First-principles data

NbVCTe2 (P3m1) by r2SCAN+rVV10 → magnetic moment 0.0 μB per atom
LaBi3Mn4O12 (Pm, #6) by r2SCAN+U → magnetic moment 0.8 μB per atom
beryllium diphosphide (Pna21, #33) by hybrid DFT (HSE06) → magnetic moment 0.0 μB per atom
UAu2B2C (I4/mmm, #139) by DFT (r2SCAN) → magnetic moment 0.0 μB per atom
V2CoIr9 (P4/mmm, #123) by DFT (r2SCAN) → magnetic moment 0.0 μB per atom
AcPuN2Br (P21/m, #11) by DFT (r2SCAN) → magnetic moment 0.0 μB per atom
Ra2CuCl6 (P21/c, #14) by r2SCAN+U+rVV10 → magnetic moment 0.1 μB per atom
Nb2Mn3Si (R-3m) by DFT-LDA → magnetic moment 0.4 μB per atom